DFT results

According to r2SCAN on a learned potential's paths, diffusion of interstitial O in zircon-type gadolinium orthovanadate (path: the easiest that leads in all three directions) has an energy barrier for 3D migration of 1.24 eV.

At the r2SCAN on a learned potential's paths level, diffusion of interstitial Zn in Zn₂GeSiN₄ (No. 82) (ion charge: 2, path: the easiest that leads in all three directions) shows an energy barrier for 3D migration of 0.99 eV.